When interstitial S in Cd5SeS4 in R3m (in the growth that favours it most) is calculated with r2SCAN+rVV10 with HSE06 band edges, the E_form (EF at midgap) is 1.58 eV.

When interstitial N in ScAl3N4 in Cm (in the growth that favours it most) is calculated with r2SCAN with HSE06 band edges, the E_form (EF at midgap) is 4.24 eV.

When an O self-interstitial in Bi10O12(SeO4)3 in #5 (in equilibrium with the host's decomposition products) is calculated with r2SCAN with HSE06 band edges (remark: further charges may be stable), the E_form (EF at midgap) is 0.46 eV.

When a Fe-on-Ce substitution in fluorite cerium(IV) oxide (under the most favorable growth conditions for the defect) is calculated with r2SCAN with HSE06 band edges (remark: further charges may be stable), the E_form (EF at midgap) is 3.02 eV.

When a F-on-S substitution in arsenopyrite (iron arsenide sulfide) (under the most favorable growth conditions for the defect) is calculated with r2SCAN with HSE06 band edges, the E_form (EF at midgap) is 2.20 eV.

When an O self-interstitial in Te2SO7 in #31 (under the most favorable growth conditions for the defect) is calculated with r2SCAN+rVV10 with HSE06 band edges (remark: The perfect crystal gains by a distortion that a defect or a carrier set off in another calculation, so it is probably unstable at 0 K, and these numbers are for the undistorted form), the E_form (EF at midgap) is 1.66 eV.

We ran r2SCAN with HSE06 band edges on a Sb-on-Ge substitution in Sr7GeN6 in #60 (in equilibrium with the host's decomposition products) and found that its E_form (EF at midgap) is 2.82 eV.

We ran r2SCAN with HSE06 band edges on an Al-on-Ge substitution in Cu2CdGeSeS3 in #8 (under the most favorable growth conditions for the defect) and found that its E_form (EF at midgap) is 0.53 eV.

When interstitial Sr in Sr2ZnN2 in I4/mmm (in the growth that favours it most) is calculated with r2SCAN with HSE06 band edges, the E_form (EF at midgap) is 3.25 eV.

When a N-on-O substitution in Sr2Zn2O2SeS in #156 (Wyckoff position 1c at (2/3, 1/3, 0.43), chemical potential limit giving the lowest defect formation energy) is calculated with r2SCAN with HSE06 band edges, the E_form (EF at midgap) is 3.01 eV.

When a Si-on-S substitution in zinc-blende ZnS (under the most favorable growth conditions for the defect) is calculated with r2SCAN with HSE06 band edges, the E_form (EF at midgap) is 2.95 eV.

We ran r2SCAN with HSE06 band edges on antisite Bi on the Ti sublattice in sillenite-type Bi12TiO20 (under the most favorable growth conditions for the defect) (remark: further charges may be stable) and found that its E_form (EF at midgap) is 0.74 eV.

We ran r2SCAN+rVV10 with HSE06 band edges on a Te-site vacancy in Mg2CdTe3 in #9 (4a site at x = 0.37, y = 0.09, z = 0.12, growth conditions giving the lowest defect formation energy) (remark: further charges may be stable) and found that its E_form (EF at midgap) is 2.19 eV.

When O vacancy in Bi14Mo5O36 in C2 (site 4c at 0.12 0.78 0.02, in the growth that favours it most) is calculated with r2SCAN with HSE06 band edges (remark: further charges may be stable), the E_form (EF at midgap) is 0.02 eV.

We ran r2SCAN with HSE06 band edges on an Au self-interstitial in BaAu2O4 in #88 (in equilibrium with the host's decomposition products) and found that its E_form (EF at midgap) is 3.74 eV.

We ran r2SCAN+rVV10 with HSE06 band edges on N on Se's site in CdIn4As4Se in R3m (in the growth that favours it most) and found that its E_form (EF at midgap) is 2.31 eV.